First-principles data

| Crystal | Space group | System | Method | Average distance from V to its 8 nearest neighbors [angstrom] | Average distance from Nb to its 8 nearest neighbors [angstrom] |
|---|---|---|---|---|---|
| Ta2Nb5V5 | P2/m | 1 + 1 superlattice | r2SCAN meta-GGA | 2.754 | 2.762 |